First-principles data

| formula | symmetry | theory | remark | result |
|---|---|---|---|---|
| Ca1 N1 Rh1 | P4/mmm | HSE06 | - | cell volume V (3 atoms) 48.66 Å³ |
| Ag3 S2 Sb1 Se1 Te1 | P1 | optPBE-vdW | - | cell volume V 219.0 Å³; number of atoms in the cell 8; volume per atom 27.37 Å³ |
| Ag2 Cu1 Ni3 Sn2 | Pmm2 | LDA | - | cell volume V (8 atoms) 113.6 Å³; volume per atom 14.20 Å³ |
| Bi2 U1 | P4/nmm | r2SCAN | not the ground state | cell volume V 185.9 Å³; number of atoms in the cell 6 |
| CoPt | Pm-3m | r2SCAN+rVV10 | - | cell volume V (2 atoms) 27.41 Å³ |
| Bi2Te3 | Cm | LDA | - | cell volume V 337.1 Å³; number of atoms in the cell 10; volume per atom 33.71 Å³ |
| Ge2 V1 W3 | P4/mmm | r2SCAN+SOC | - | cell volume V (6 atoms) 89.64 Å³ |
| Cu1 Mg1 Sr2 | P4mm | HSE06 | - | cell volume V 130.3 Å³; number of formula units Z 1 |
| Ge1 S1 Se1 | P2₁/c | r2SCAN | - | cell volume V 1458 Å³; number of atoms in the cell 48 |
| Ca1 F12 Si2 Sr1 | P4̄2m | r2SCAN | - | cell volume V 190.2 Å³; number of formula units Z 1; volume per atom 11.89 Å³ |
| Al2 P1 Sb1 | R3̄m | PBEsol | - | cell volume V (hexagonal axes, 12 atoms) 231.4 Å³ |
| KErO2 | R-3m | r2SCAN | - | cell volume V (hexagonal axes, Z = 3) 186.7 Å³ |